First-principles data

We ran r²SCAN+rVV10 on C14H19N3 [P21] and found that its mean electron effective mass is 2.90 m_e.

We ran HSE12s on Zn4Pd3AgBa2 [C222] and found that its calculated band gap is 0.00 eV.

We ran r²SCAN+rVV10 with HSE06 band edges on a vacancy on the gallium sublattice (V_Ga) in GaBi3S6 [Cmc21] (under the most favorable growth conditions for the defect) (remark: further charges may be stable) and found that its formation energy with Fermi level in mid gap is 1.16 eV.

We ran DFT-PBEsol on the (0 0 1) facet of Os10Ta3Hf2Sc5 [I4/mmm] and found that its surface energy is 3.25 J/m2.

When Y3Pd2Ge3 [Cmcm] is calculated with DFT-r2SCAN, the interband ε2 (3 eV) is 11 and the interband ε2 (5 eV) is 8.9.

When MoFr2O2S2 [C2/c] is calculated with r²SCAN+rVV10, the electrons per atom (filled shells, Mo 4d) is 4.1, the band centre from the valence band top (filled shells, Mo 4d) is -3.75 eV, the electrons per atom (filled shells, O 2p) is 4.8, the band centre from the valence band top (filled shells, O 2p) is -3.04 eV, the electrons per atom (filled shells, S 3p) is 4.8 and the band centre from the valence band top (filled shells, S 3p) is -1.23 eV.

When Ti4Fe2Ba2O13 [C2/m] is calculated with r²SCAN+U, the rms displacement along one axis at 0 K (Ba) is 0.038 Å, the rms displacement along one axis at 0 K (Fe) is 0.039 Å, the rms displacement along one axis at 0 K (Ti) is 0.039 Å and the rms displacement along one axis at 0 K (O) is 0.057 Å.

We ran r²SCAN+U on VCdO3 [Pnma] (at a temperature of 600 K) and found that its lattice thermal conductivity (a) is 1.5 W/(m K), its lattice thermal conductivity (b) is 2.9 W/(m K) and its lattice thermal conductivity (c) is 1.4 W/(m K).

We ran DFT-r2SCAN on the (0 2 1) facet of Ag3Sb [Pmmn] and found that its work function is 4.48 eV.

When Sn4GeTe4Se [R3m] is calculated with r²SCAN+rVV10, the electron mass (in the ab plane) is 0.26 m_e and the electron mass (along c) is 0.15 m_e.

When n-type conduction in Nb3S5 [P1] is calculated with r²SCAN + SOC (remark: The undoped crystal's own electrons and holes change the coefficient by 10 μV/K or more up to 10²¹ per cm³ at 300 K, up to 10²¹ at 600 K and up to 10²¹ at 900 K, and the second set's often at heavier doping and lower temperature too. Those values, of which some even have their sign reversed, hang on the overlap, and on giving electrons and holes the same relaxation time. r2SCAN can close a real gap. HSE06 gives these bands no gap), the highest power factor over relaxation time (300 K) is 2.0 ×10¹⁰ W/(m K² s) and the highest power factor over relaxation time (600 K) is 0.19 ×10¹⁰ W/(m K² s).

We ran r²SCAN+rVV10 on WSe6AtCl6 [P-1] and found that its mean Bader basin volume (W) is 11.6 Å³, its mean Bader basin volume (Se) is 27.1 Å³, its mean Bader basin volume (At) is 43.5 Å³ and its mean Bader basin volume (Cl) is 28.6 Å³.

We ran DFT-PBEsol on InTlNa2Cl4 [Imma] and found that its mean electron effective mass is 0.54 m_e.

When Au3PtSc4 [Pmmm] is calculated with DFT-r2SCAN, the states at the Fermi level is 0.60 per eV per atom.

When Au2Ag2Pd5 [P-1] is calculated with DFT-r2SCAN, the resistivity times mean free path along worst axis is 16.9 ×10⁻¹⁶ Ω m².

When IrTi3Te6 [R-3] is calculated with DFT-r2SCAN, the volume is 24.5 Å³/atom.

We ran PET-OMATPES (a learned potential that was trained on r²SCAN), at its own relaxed structure and not DFT's on tetragonal potassium hydrogen difluoride and found that its formation energy is -2.46 eV/atom. When it is measured, the formation enthalpy is -927.7 kJ/mol (298.15 K).

We ran DFT-r2SCAN on lead metastannate [R-3] and found that its density is 7.229 g/cm³, its mean distance to the nearest neighbour is 2.112 Å and its lattice constant a is 5.448 Å. Experiment gives PbSnO3 (phase not stated) a density of 8.1 g/cm³.

We ran DFT-r2SCAN on dry ice (carbon dioxide) and found that its density is 1.68 g/cm³, its energy above competing phases is -208 meV/atom and its cohesive energy is 5.80 eV/atom. As measured, it has a density of 1557 kg/m³ (solid, 198 K).

When TiTl2Br2F4 [I4/mmm] is calculated with DFT-r2SCAN, the electron density of states mass is 15 m_e, the effective density of conduction states at 300 K is 1.4e+21 per cm³, the distance to the next conduction band is 0.00 eV, the hole mass is 0.73 m_e, the hole density of states mass is 1.9 m_e and the effective density of valence states at 300 K is 6.5e+19 per cm³.

We ran r²SCAN+rVV10 on Ca5Te4Se [Immm] and found that its volume is 30.7 Å³/atom.

When norrishite (Mn2LiKSi4O12) is calculated with r²SCAN+U and HSE06, the static dielectric constant is 7.4.

We ran DFT-HSE06 on Pb2CsF5 [I4/mmm] (uniaxial strain ∥ [100]: +1.6%, transverse dimensions constant) and found that its calculated smallest direct gap is 4.824 eV.

We ran DFT-r2SCAN on Ni6La6P17 [I-43m] and found that its shear modulus is 64.3 GPa, its Young's modulus is 161 GPa, its Poisson ratio is 0.25, its density is 5.37 g/cm³, its hydrostatic bulk modulus is 106 GPa and its universal anisotropy index is 0.11.

We ran r²SCAN+rVV10 on Sn2AgAs3 [Cc] and found that its bulk modulus is 59 GPa.

We ran r²SCAN+rVV10 on Sr2OTe [P4/nmm] (remark: without LO-TO splitting) and found that its highest zone-center phonon frequency is 402 cm-1.

We ran AFQMC on the volume (with the RPA's size correction) on Al2ZnSe2S2 [C2] and found that its bulk modulus by AFQMC is 49.8 GPa, its volume by AFQMC is 22.24 Å³ per atom and its correction by AFQMC to the volume is -1.3 %.

When wurtz-stannite copper zinc silicon sulfide is calculated with r²SCAN + SOC, the undoped conductivity over relaxation time (a, 900 K) is 0.00014 ×10¹⁸ per Ω m s, the undoped conductivity over relaxation time (b, 900 K) is 5.5e-05 ×10¹⁸ per Ω m s and the undoped conductivity over relaxation time (c, 900 K) is 6.8e-05 ×10¹⁸ per Ω m s.

When a LaSc0.25Ga0.75O3/SrSnO3 heterostructure (substrate: SrHf0.5Ge0.5O3(001)) is calculated with a dielectric-dependent hybrid + SOC, the hole barrier from the first layer into the second is 0.728 eV, the calculated first layer's gap is 6.44 eV and the calculated second layer's gap is 4.58 eV.

When O3-nickel dioxide is calculated with r²SCAN+U, the formation energy is -0.69 eV/atom.

When Co2UN2 [R-3m] is calculated with DFT-r2SCAN, the density is 9.34 g/cm³, the energy above competing phases is 296 meV/atom, the cohesive energy is 5.54 eV/atom and the states at Fermi level is 0.53 per eV per atom.

We ran DFT-r2SCAN on Al4Ga3AgBa2 [P-4m2] and found that its reflectance (450 nm) is 58 %, its reflectance (550 nm) is 58 %, its reflectance (633 nm) is 57 % and its reflectance (650 nm) is 57 %.